First-principles data

At the DFT-r2SCAN level, Cd2OSe in I-42d shows a net magnetic moment of 0.00 μB/formula unit. At the DFT-r2SCAN level, KGaH4 in Pnma shows a magnetic moment per formula unit of 0.00 μB. According to DFT-r2SCAN, Li2CrS2Cl in R-3m has a net moment of 3.0 μB per formula unit. At the DFT-r2SCAN level, FeRuSi in P-62m shows a net moment per formula unit of 3.5 μB. At the DFT-r2SCAN level, Mn6Fe7 in R-3m shows a magnetic moment of 0.00 μB/formula unit. At the DFT-r2SCAN level, Mo2P in Pnnm shows a magnetic moment of 0.00 μB per formula unit. At the DFT-PBE level, FeAl2O4 in Fd-3m shows a magnetic moment per formula unit of 0.00 μB. At the DFT-r2SCAN level, KZn2InF6 in P4/mmm shows a total spin moment of 0.00 μB per formula unit. According to DFT-r2SCAN, ScZrOs2 in Fm-3m has a total magnetic moment of 0.00 μB per formula unit. At the DFT-r2SCAN level, Mn3Fe2RuAs3 in Amm2 shows a net moment of 13.85 μB/formula unit. At the DFT-r2SCAN level, V2Mn3Ga in P-3m1 shows a net moment of 4.35 μB/formula unit. At the DFT-PBEsol level, Ca4Ir2Co2AlGa in C2 (remark: another spin order may be lower) shows a net moment per formula unit of 1.62 μB. According to DFT-r2SCAN, GdRuGe2 in P2_1/m (remark: another spin order may be lower) has a net magnetic moment per formula unit of 7.10 μB. At the DFT-PBEsol level, CrMn2S3 in C2/m (remark: another spin order may be lower) shows a magnetic moment of 0.65 μB per formula unit. At the r²SCAN+rVV10 level, AgHgZn in I4mm shows a net magnetic moment per formula unit of 0.00 μB. At the DFT-r2SCAN level, Zn3Al2Si7Se4 in P-4m2 shows a magnetic moment of 0.00 μB/formula unit. According to r²SCAN+rVV10, Cu2RhBr6 in C2/m has a total spin moment of 1.00 μB/formula unit. According to r²SCAN+rVV10, NaC2O2 in P2_1/c has a net moment of 0.00 μB per formula unit. According to r²SCAN+U, SrCaCoF7 in Pnma has a total spin moment of 0.00 μB/formula unit. At the DFT (LDA) level, Co3Pt2 in P-3m1 shows a net magnetic moment of 0.00 μB per formula unit. At the r²SCAN+rVV10 level, RuIrO5 in C222_1 shows a magnetic moment of 0.00 μB/formula unit. According to DFT-PBEsol, CaCu5-type LaNi5 in P6/mmm has a magnetic moment per formula unit of 1.29 μB. At the DFT-r2SCAN level, Pd3Pt2GaI2 in I-4m2 shows a magnetic moment of 0.00 μB/formula unit. According to DFT-r2SCAN, PdAl7Ru8O32 in P-1 has a net moment of 0.17 μB per formula unit.